Calculated properties

Sb2Te3 in C2/m | r²SCAN+rVV10 | mean phonon frequency (Sb) 94 cm-1 | mean phonon frequency (Te) 90 cm-1
BiMnO(PO4) in P-1 | r²SCAN+U | mean phonon frequency (Bi) 109 cm-1 | mean phonon frequency (Mn) 186 cm-1 | mean phonon frequency (P) 629 cm-1 | mean phonon frequency (O) 471 cm-1
BiIn2SbO8 in Cmmm | r2SCAN | mean phonon frequency (Bi) 155 cm-1 | mean phonon frequency (In) 176 cm-1 | mean phonon frequency (Sb) 230 cm-1 | mean phonon frequency (O) 437 cm-1
(C$_6$H$_8$N$_4$)I$_2$ in C2/m | r²SCAN+rVV10 | mean phonon frequency (C) 884 cm-1 | mean phonon frequency (H) 1639 cm-1 | mean phonon frequency (N) 795 cm-1 | mean phonon frequency (I) 60 cm-1
AgIn(SO$_4$)$_2$ in C2/m | r2SCAN | mean phonon frequency (Ag) 70 cm-1 | mean phonon frequency (In) 164 cm-1 | mean phonon frequency (S) 682 cm-1 | mean phonon frequency (O) 505 cm-1
Li$_2$CeMgSe$_4$ (lithium cerium magnesium selenide) in P2/m | r2SCAN | mean phonon frequency (Li) 189 cm-1 | mean phonon frequency (Ce) 125 cm-1 | mean phonon frequency (Mg) 183 cm-1 | mean phonon frequency (Se) 122 cm-1
SnGeTe$_3$ in P$\bar{3}$1m | r²SCAN+rVV10 | mean phonon frequency (Sn) 90 cm-1 | mean phonon frequency (Ge) 183 cm-1 | mean phonon frequency (Te) 91 cm-1
CuCrO2 in R-3m | r²SCAN+U | mean phonon frequency (Cu) 165 cm-1 | mean phonon frequency (Cr) 319 cm-1 | mean phonon frequency (O) 513 cm-1
BaMn(BO3)2 in R-3 | r²SCAN+U | mean phonon frequency (Ba) 96 cm-1 | mean phonon frequency (Mn) 343 cm-1 | mean phonon frequency (B) 878 cm-1 | mean phonon frequency (O) 499 cm-1
GaGeO$_3$ in P$\bar{3}$1m | r2SCAN | mean phonon frequency (Ga) 240 cm-1 | mean phonon frequency (Ge) 277 cm-1 | mean phonon frequency (O) 486 cm-1
Sr$_2$Zr$_3$O$_8$ (strontium zirconium oxide) in C2/m | r2SCAN | mean phonon frequency (Sr) 142 cm-1 | mean phonon frequency (Zr) 224 cm-1 | mean phonon frequency (O) 415 cm-1
ZnIn$_2$GeN$_4$ in I$\bar{4}$2m | r2SCAN | mean phonon frequency (Zn) 168 cm-1 | mean phonon frequency (In) 165 cm-1 | mean phonon frequency (Ge) 268 cm-1 | mean phonon frequency (N) 547 cm-1
Zn$_2$OSe in I$\bar{4}$2d | r2SCAN | mean phonon frequency (Zn) 161 cm-1 | mean phonon frequency (O) 413 cm-1 | mean phonon frequency (Se) 168 cm-1
Rb$_2$NaRhH$_6$ (rubidium sodium rhodium hydride) in P$\bar{3}$m1 | r2SCAN | mean phonon frequency (Rb) 70 cm-1 | mean phonon frequency (Na) 173 cm-1 | mean phonon frequency (Rh) 149 cm-1 | mean phonon frequency (H) 1023 cm-1
BiCrNbO$_6$ (bismuth chromium niobium oxide) in Cmm2 | r²SCAN+U | mean phonon frequency (Bi) 128 cm-1 | mean phonon frequency (Cr) 295 cm-1 | mean phonon frequency (Nb) 232 cm-1 | mean phonon frequency (O) 418 cm-1
ordered Sr$_{0.5}$Ca$_{0.5}$Te$_2$ in P4/nbm | r²SCAN+rVV10 | mean phonon frequency (Sr) 105 cm-1 | mean phonon frequency (Ca) 148 cm-1 | mean phonon frequency (Te) 93 cm-1
MnZrTe$_3$ (manganese zirconium telluride) in P2$_1$/m | r²SCAN+rVV10 | mean phonon frequency 121 cm-1 | Debye temperature of the mean phonon frequency 233 K | widest phonon gap 0 cm-1 | zero point energy 22.6 meV/atom | isochoric specific heat at 298 K 0.228 J/(g K)
LaY$_3$Sc$_4$O$_{12}$ (lanthanum yttrium scandium oxide) in Pm | r2SCAN | mean phonon frequency (La) 138 cm-1 | mean phonon frequency (Y) 171 cm-1 | mean phonon frequency (Sc) 301 cm-1 | mean phonon frequency (O) 398 cm-1
Co$_5$Al$_4$Si (cobalt aluminum silicide) in P4/mmm | r2SCAN | mean phonon frequency (Co) 226 cm-1 | mean phonon frequency (Al) 335 cm-1 | mean phonon frequency (Si) 319 cm-1
SrGeF$_6$ (strontium hexafluorogermanate) in R$\bar{3}$ | r2SCAN | mean phonon frequency (Sr) 127 cm-1 | mean phonon frequency (Ge) 314 cm-1 | mean phonon frequency (F) 316 cm-1
LaAgOTe in P4/nmm | r2SCAN | mean phonon frequency (Ag) 73 cm-1 | mean phonon frequency (La) 125 cm-1 | mean phonon frequency (O) 340 cm-1 | mean phonon frequency (Te) 100 cm-1
Dy2HfS5 in Pnma | r2SCAN | mean phonon frequency (Dy) 104 cm-1 | mean phonon frequency (Hf) 121 cm-1 | mean phonon frequency (S) 253 cm-1
intermetallic HfZrGa in Fmmm | r2SCAN | mean phonon frequency (Hf) 105 cm-1 | mean phonon frequency (Zr) 145 cm-1 | mean phonon frequency (Ga) 174 cm-1
beta-PrZnPO | r2SCAN | mean phonon frequency (Pr) 137 cm-1 | mean phonon frequency (Zn) 137 cm-1 | mean phonon frequency (P) 272 cm-1 | mean phonon frequency (O) 376 cm-1